With HSE06 with spin–orbit coupling, we obtain for AgHg2InS4 (I-42m) a Seebeck coefficient α at 600 K without doping of -561 μV K⁻¹ and a Seebeck coefficient α at 900 K without doping of -361 μV K⁻¹.
With r²SCAN, we obtain for monoclinic Y$_4$Mg$_3$Co$_2$ (P2/m) a C44 of 36.4 GPa, a C55 of 38.1 GPa, a C66 of 28.1 GPa, a C15 of 4.9 GPa, a C25 of 2.4 GPa and a C35 of -0.6 GPa.
Calculations on trigonal Sr$_3$NiOs$_2$O$_9$ (P-3m1) with r2SCAN+U yield an E$_{hull}$ of 0.0 meV/atom, a mass density of 7.62 g/cm3 and a formation energy with SOC of -2.174 eV/atom.
With r²SCAN, we obtain for triclinic LiLa$_2$VO$_6$ (P-1) a largest ω$_{LO}$ among the polar modes of 947 cm-1.
Calculations on monoclinic Ge$_2$ZrF$_8$ (C2/m) (+1% axial strain in the [010] direction) with HSE06+BSE yield an E$_b$^exc of the direct-exciton ground state of 1.190 eV, a first bright exciton energy E$_X$ of 4.523 eV and a BSE refractive index at 589 nm of 1.855.
With r²SCAN, we obtain for triclinic LaTaN$_3$ (P1) a volume per atom of 13.6 Å³/atom.
Calculations on monoclinic Cu$_3$Ag (P2$_1$/m) with r²SCAN yield an unscreened Drude plasma frequency ħω_p of 8.75 eV, a smallest principal Drude plasma energy ħω_p of 8.56 eV, a plasmonic figure of merit −ε′/ε″ at 633 nm of 1.7, a solar absorptivity of the opaque material of 18 %, a VLT (10 nm film) of 44 % and a width of the hyperbolic frequency range of 0.00 eV.
With r²SCAN, we obtain for monoclinic Hf$_3$Zr$_2$In$_2$ (C2/m) an interband contribution to ε$_2$ at 3 eV of 15 and an interband contribution to ε$_2$ at 5 eV of 9.1.
Calculations on tetragonal Ta$_3$Cr$_2$ (I4/mmm) (+2.4% biaxial strain parallel to (001)) with r²SCAN yield a unit-cell edge length a of 3.188 Å, a c lattice constant of 15.49 Å, a mass density of 13.64 g/cm3, an average nearest-neighbour interatomic distance of 2.684 Å, a min. Ta–1NN distance of 2.674 Å and a longest Ta–neighbour distance in the first coordination sphere of 3.245 Å.
With HSE06, we obtain for the (001) face of orthorhombic MgB$_2$C$_2$ (Pnnm) (6.9 Å slab) a theoretical E$_g$ (direct) of 2.053 eV.
With r²SCAN, we obtain for V (Im-3m) (-0.75% uniaxial strain along [111]) (remark: doubtful: the average over energy may be far from the value at the Fermi level itself, and can even change the other way) an electronic density of states near the Fermi level (within about 0.2 eV) of 1.685 states/eV per atom.
With HSE06, we obtain for trigonal CaPbCoF$_6$ (P-31c) a theoretical energy band gap of 5.14 eV.
Calculations on the (100) face of monoclinic Ca$_3$Cu$_2$Al$_7$ (C2/m) (13.5 Å slab) with PBEsol yield an E$_{vac}$ − E$_F$ of 3.63 eV.
Calculations on tetragonal Sc$_4$Ru$_5$In (P4/mmm) with r²SCAN yield a mean Bader basin volume V$_{Bader}$ of Sc of 10.0 Å3, a mean Bader basin volume V$_{Bader}$ of Ru of 21.6 Å3 and a mean Bader basin volume V$_{Bader}$ of In of 15.4 Å3.
Calculations on Ca4Mg3Zn (P4/mmm) with r²SCAN yield a K$_0$ of 28 GPa.
Calculations on orthorhombic RuIr$_3$Ga$_4$ (Pmmm) with r²SCAN yield a mean Bader basin volume V$_{Bader}$ of Ru of 16.0 Å3, a mean Bader basin volume V$_{Bader}$ of Ir of 18.0 Å3 and a mean Bader basin volume V$_{Bader}$ of Ga of 9.9 Å3.